compound & symmetry & functional & compression modulus [GPa] \\
\hline
LaHf$_2$Ir$_2$ & I4/mmm, No. 139 & DFT (r2SCAN) & 138 \\
FePt$_4$Ag & P4/mmm, No. 123 & DFT (r2SCAN) & 214 \\
Ca$_2$NiRhN$_2$ & Pmmm, No. 47 & DFT (r2SCAN) & 117 \\
ScBi2InO6 & R3 & MACE-MPA-0 (machine-learned potential) & 84 \\
Na4Pd2O & I4/mmm & DFT (r2SCAN) & 57 \\
SiBi$_4$Se$_7$ & P-3m1, No. 164 & rVV10 & 40 \\
Y$_2$AsSe & P4/mmm, No. 123 & DFT (r2SCAN) & 84 \\
β-ReCl4 & P2/c & r²SCAN+rVV10 & 17 \\
CaCuTi(PO$_4$)$_3$ & R3c, No. 161 & DFT (r2SCAN) & 132 \\
Ba$_3$Rh$_4$In$_4$ & I-43m, No. 217 & DFT (r2SCAN) & 71 \\
Pb$_2$La$_2$O$_7$ & Fd-3m, No. 227 & DFT (r2SCAN) & 146 \\
Ba4Nb2O9 & P321 & DFT (r2SCAN) & 80 \\
Bi$_2$FeInO$_6$ & R3, No. 146 & r²SCAN+U & 100 \\
U$_2$Ru$_2$Ga & P4/mbm, No. 127 & DFT (PBEsol) & 175 \\
LaYAlSi & Amm2, No. 38 & DFT (r2SCAN) & 66 \\
Cu$_3$MnSe$_2$S$_2$ & Cmm2, No. 35 & PET-OMat-S (machine-learned potential) & 31 \\